Simulation summary

X2-Sc<sub>2</sub>SiO<sub>5</sub> / r2SCAN / wavenumber of the highest-lying longitudinal polar phonon 1051 cm⁻¹
orthorhombic TiP<sub>2</sub>S<sub>6</sub> [Fdd2] / r2SCAN / wavenumber of the highest-lying longitudinal polar phonon 618 cm⁻¹
monoclinic KFeS<sub>2</sub> [C2/c] / r2SCAN and HSE06 / wavenumber of the highest-lying longitudinal polar phonon 401 cm⁻¹
tetragonal Na<sub>5</sub>Tb<sub>4</sub>Si<sub>4</sub>O<sub>16</sub>F [I-4] / r2SCAN / wavenumber of the highest-lying longitudinal polar phonon 1038 cm⁻¹
tetragonal LiUN<sub>2</sub> [I4<sub>1</sub>/amd] / r2SCAN and HSE06 / wavenumber of the highest-lying longitudinal polar phonon 747 cm⁻¹
perovskite TbMnO<sub>3</sub> / r2SCAN+U and HSE06 / wavenumber of the highest-lying longitudinal polar phonon 703 cm⁻¹
orthorhombic Ba(H<sub>2</sub>PO<sub>2</sub>)<sub>2</sub> [Ccce] / r2SCAN and r2SCAN+rVV10 / wavenumber of the highest-lying longitudinal polar phonon 2429 cm⁻¹
monoclinic IrSiS [P2<sub>1</sub>/c] / r2SCAN / wavenumber of the highest-lying longitudinal polar phonon 497 cm⁻¹
monoclinic Gd(SO<sub>4</sub>)(OH) [P2<sub>1</sub>/c] / r2SCAN and HSE06 / wavenumber of the highest-lying longitudinal polar phonon 3679 cm⁻¹
alumotantite (AlTaO<sub>4</sub>) / r2SCAN / wavenumber of the highest-lying longitudinal polar phonon 867 cm⁻¹
kyanite (Al2SiO5) [P-1] / r2SCAN / wavenumber of the highest-lying longitudinal polar phonon 1095 cm⁻¹
monoclinic CuMoO<sub>3</sub>F<sub>2</sub> [P2<sub>1</sub>/m] / r2SCAN and HSE06 / wavenumber of the highest-lying longitudinal polar phonon 1020 cm⁻¹
Sr(NO3)2 [Fdd2] / r2SCAN / wavenumber of the highest-lying longitudinal polar phonon 1546 cm⁻¹
monoclinic CuWO<sub>3</sub>F<sub>2</sub> [P2<sub>1</sub>/m] / PBEsol+U / wavenumber of the highest-lying longitudinal polar phonon 1050 cm⁻¹
trigonal NiInGaF<sub>6</sub> [P312] / r2SCAN+U and HSE06 / wavenumber of the highest-lying longitudinal polar phonon 523 cm⁻¹
monoclinic CsTaI<sub>6</sub> [C2/c] / r2SCAN and r2SCAN+rVV10 / wavenumber of the highest-lying longitudinal polar phonon 179 cm⁻¹
orthorhombic ZnAlON [Pca2<sub>1</sub>] / r2SCAN / wavenumber of the highest-lying longitudinal polar phonon 847 cm⁻¹
monoclinic Mg(VO)<sub>2</sub>(PO<sub>4</sub>)<sub>2</sub> [P2<sub>1</sub>/c] / r2SCAN+U and HSE06 / wavenumber of the highest-lying longitudinal polar phonon 1214 cm⁻¹
rhombohedral CoPdF<sub>6</sub> [R-3] / r2SCAN+U and HSE06 / wavenumber of the highest-lying longitudinal polar phonon 634 cm⁻¹
Ba5CrN5 [C2/m] / r2SCAN and r2SCAN+rVV10 / wavenumber of the highest-lying longitudinal polar phonon 842 cm⁻¹
cubic ZrRhBi [F-43m] / r2SCAN / wavenumber of the highest-lying longitudinal polar phonon 226 cm⁻¹
CaLu2O4 [Cmcm] / r2SCAN / wavenumber of the highest-lying longitudinal polar phonon 628 cm⁻¹
Sr6YCr(BO3)6 [R-3] / r2SCAN+U and HSE06 / wavenumber of the highest-lying longitudinal polar phonon 1351 cm⁻¹
monoclinic Ag<sub>5</sub>Ni<sub>2</sub>F<sub>12</sub> [C2/m] / r2SCAN+U and HSE06 / wavenumber of the highest-lying longitudinal polar phonon 478 cm⁻¹